Simulation summary

When Ag$_4$CdSc$_5$ (#123) is calculated with LDA (remark: doubtful: it includes the strain energy of another functional's geometry), the formation enthalpy is -0.31 eV per atom.
We ran PBEsol on Ag$_3$FS (#146) and found that its formation enthalpy is -0.39 eV per atom.